First-principles data

When MnFe3Rh4 [Im-3m, cubic] is calculated with r2SCAN, the total magnetic moment per atom is 2.28 μB/atom.
We ran r2SCAN+rVV10 on TiFeAs [Pnma, orthorhombic] and found that its total magnetic moment per atom is 0.00 μB/atom.
We ran r2SCAN on Na7Cu4As4 [Pm] and found that its total magnetic moment per atom is 0.00 μB/atom.
We ran r2SCAN on TiAs2 [P4/nmm, tetragonal] and found that its total magnetic moment per atom is 0.00 μB/atom.
When Pt3HgZn2 [P4/mmm, tetragonal] is calculated with r2SCAN, the total magnetic moment per atom is 0.00 μB/atom.
We ran r2SCAN+rVV10 on KSnSb [R3m, rhombohedral] and found that its total magnetic moment per atom is 0.00 μB/atom.
When PuZr2Si2Te2 [I4/mmm] is calculated with PBE, the total magnetic moment per atom is 0.89 μB/atom.
When Eu2PBr [R-3m, rhombohedral] is calculated with r2SCAN, the total magnetic moment per atom is 3.50 μB/atom.
We ran r2SCAN on Ca2AuPb [P4/mmm, tetragonal] and found that its total magnetic moment per atom is 0.00 μB/atom.
We ran r2SCAN on Lu7HfCu8Si8 [P-3m1, trigonal] and found that its total magnetic moment per atom is 0.00 μB/atom.
When Ti2HgN [P6_3/mmc, hexagonal] is calculated with r2SCAN, the total magnetic moment per atom is 0.00 μB/atom.
We ran r2SCAN+rVV10 on LuSbO3 [P4/nmm, tetragonal] and found that its total magnetic moment per atom is 0.00 μB/atom.